Calculated properties

intermetallic NiMn (R3̄m, rhombohedral) by DFT-r2SCAN => lattice constant a 2.618 Å, lattice constant c 24.73 Å, density 7.711 g/cm³, mean distance to the nearest neighbour 2.508 Å
SrPdP (strontium palladium phosphide) (P6₃/mmc, hexagonal) by DFT-PBEsol => lattice constant a 4.095 Å, lattice constant c 8.868 Å, density 5.804 g/cm³, mean distance to the nearest neighbour 2.656 Å
VNbMgO₂F₈ (Cm, monoclinic), +1.2% uniaxial deformation along [100] by r2SCAN+D3(BJ) => lattice constant a 8.817 Å, lattice constant b 6.531 Å, density 3.037 g/cm³, mean distance to the nearest neighbour 1.815 Å, shortest distance from F to its first shell of neighbours 1.824 Å, longest distance from F to its first shell of neighbours 1.995 Å
Sr2CaP2O8 (R-3m) by DFT-r2SCAN => lattice constant a 5.350 Å, lattice constant c 19.52 Å, density 4.171 g/cm³, mean distance to the nearest neighbour 1.738 Å, mean distance from P to its 4 nearest neighbours 1.540 Å
Pb₃SSeTe (C2/m, monoclinic) by DFT-HSE06 => lattice constant a 14.57 Å, lattice constant b 4.408 Å, lattice constant c 12.42 Å, density 7.914 g/cm³, mean distance to the nearest neighbour 3.024 Å, β of the conventional cell 115.2 °
wurtzite ZnS (P63mc) by DFT-r2SCAN => lattice constant a 3.805 Å, lattice constant c 6.245 Å, density 4.134 g/cm³, mean distance to the nearest neighbour 2.333 Å, shortest distance from Zn to another atom 2.333 Å [expt.: a = 3.814, c = 6.257 Å (wurtzite), density 4.09 g/cm³ (wurtzite 2H, X-ray density)]
Pb2AlTaO6 (Fm-3m), at 4.5 GPa by DFT-HSE06 => lattice constant a 7.780 Å, density 10.13 g/cm³, mean distance to the nearest neighbour 2.086 Å, shortest distance from Pb to its first shell of neighbours 2.751 Å, longest distance from Pb to its first shell of neighbours 2.751 Å, change in volume -2.206 %
Cd₃SSe₂ (Cc, monoclinic) by DFT-r2SCAN => lattice constant a 7.405 Å, lattice constant b 12.83 Å, lattice constant c 7.402 Å